When BaSrZnP2 (No. 36) is calculated with HSE06 + SOC, the undoped carriers of each sign (600 K) is 1.4e+14 per cm³ and the undoped carriers of each sign (900 K) is 2e+16 per cm³.
We ran r²SCAN + SOC on Cu2InGaSe4 (No. 121) (remark: The undoped crystal's own electrons and holes change the coefficient by 10 μV/K or more up to 10¹⁹ per cm³ at 300 K, up to 10¹⁹ at 600 K and up to 10²⁰ at 900 K, and the second set's often at heavier doping and lower temperature too. Those values, of which some even have their sign reversed, hang on the gap, and on giving electrons and holes the same relaxation time. r2SCAN usually makes a gap too narrow. HSE06 gives these bands a gap of 0.78 eV) and found that its undoped carriers of each sign (300 K) is 3.3e+17 per cm³, its undoped carriers of each sign (600 K) is 2.9e+18 per cm³ and its undoped carriers of each sign (900 K) is 9.6e+18 per cm³.
We ran r²SCAN + SOC on ZnInON (No. 26) (remark: The undoped crystal's own electrons and holes change the coefficient by 10 μV/K or more up to 10¹⁸ per cm³ at 300 K, up to 10¹⁹ at 600 K and up to 10²⁰ at 900 K, and the second set's often at heavier doping and lower temperature too. Those values, of which some even have their sign reversed, hang on the gap, and on giving electrons and holes the same relaxation time. r2SCAN usually makes a gap too narrow. HSE06 gives these bands a gap of 1.10 eV) and found that its undoped carriers of each sign (300 K) is 1.4e+17 per cm³, its undoped carriers of each sign (600 K) is 2.6e+18 per cm³ and its undoped carriers of each sign (900 K) is 9.5e+18 per cm³.
When Sr2ZnHfS5 (Cmc21) is calculated with r²SCAN + SOC, the undoped carriers of each sign (900 K) is 2.8e+16 per cm³.
When Sr2Sb2O2S3 (No. 12) is calculated with HSE06 + SOC, the undoped carriers of each sign (900 K) is 4e+15 per cm³.
We ran r²SCAN + SOC on La2Cu2O2TeSe (No. 99) and found that its undoped carriers of each sign (900 K) is 8.7e+15 per cm³.
We ran r²SCAN + SOC on GaAl4P5 (No. 44) and found that its undoped carriers of each sign (900 K) is 9.1e+14 per cm³.
We ran r²SCAN + SOC on CuSbF6 (No. 225) (remark: The undoped crystal's own electrons and holes change the coefficient by 10 μV/K or more up to 10²¹ per cm³ at 300 K, up to 10²¹ at 600 K and up to 10²¹ at 900 K, and the second set's often at heavier doping and lower temperature too. Those values, of which some even have their sign reversed, hang on the overlap, and on giving electrons and holes the same relaxation time. r2SCAN can close a real gap. HSE06 gives these bands a gap of 0.42 eV) and found that its undoped carriers of each sign (300 K) is 2.7e+20 per cm³, its undoped carriers of each sign (600 K) is 4.1e+20 per cm³ and its undoped carriers of each sign (900 K) is 5.6e+20 per cm³.
When Ba6Ge2NF (P21/c) is calculated with HSE06 + SOC, the undoped carriers of each sign (600 K) is 4.9e+16 per cm³ and the undoped carriers of each sign (900 K) is 1.3e+18 per cm³.
When Ag3PS4 (No. 31) is calculated with r²SCAN + SOC, the undoped carriers of each sign (900 K) is 4e+15 per cm³.
When MgZnSi2As4 (No. 82) is calculated with HSE06 + SOC, the undoped carriers of each sign (900 K) is 7.9e+14 per cm³.
When SrYAgTe2S (Cmcm) is calculated with r²SCAN + SOC (remark: The undoped crystal's own electrons and holes change the coefficient by 10 μV/K or more up to 10¹⁸ per cm³ at 900 K, and the second set's often at heavier doping and lower temperature too. Those values hang on the gap, and on giving electrons and holes the same relaxation time. r2SCAN usually makes a gap too narrow. HSE06 gives these bands a gap of 1.39 eV), the undoped carriers of each sign (600 K) is 1.2e+15 per cm³ and the undoped carriers of each sign (900 K) is 8.1e+16 per cm³.